{"compound": "triclinic V3NaO6", "space_group": "P-1", "method": "r2SCAN+U", "E_above_hull [meV atom⁻¹]": 51, "mass per unit volume [g/cc]": 4.11}
{"compound": "tetragonal NbFeLaBaO6", "space_group": "I-4", "method": "r2SCAN+U", "E_above_hull [meV atom⁻¹]": 39, "mass per unit volume [g/cc]": 6.44}
{"compound": "tetragonal CuBaP", "space_group": "I4_1md", "method": "r²SCAN", "E_above_hull [meV atom⁻¹]": 52, "cohesive energy Ec [eV/atom]": 3.94, "mass per unit volume [g/cc]": 5.54}
{"compound": "monoclinic HfAc2Cs2S6", "space_group": "C2/m", "method": "r2SCAN+rVV10", "E_above_hull [meV atom⁻¹]": 80, "cohesive energy Ec [eV/atom]": 5.18, "mass per unit volume [g/cc]": 4.88, "energy of formation including the spin-orbit interaction [eV/atom]": -2.053}